Computed values

MnOsSb2O6 in No. 14 was studied in r²SCAN+U, where its magnitude of CQ(Sb) equals 348 MHz and its frequency of the uppermost Sb NQR line equals 99.9 MHz.

melt-quenched amorphous Ta2O5-TiO2-ZrO2 (molar ratio 57.5:29.9:12.6) was studied in r²SCAN+rVV10 (remark: a learned potential made the glass), where its Cahill-Watson-Pohl minimum thermal conductivity at T = 300 K equals 0.81 W m⁻¹ K⁻¹, its Cahill–Pohl κ_min(T → ∞) equals 0.87 W m⁻¹ K⁻¹, its longitudinal speed of sound equals 4.28 km s⁻¹ and its transverse sound speed cT equals 2.29 km s⁻¹.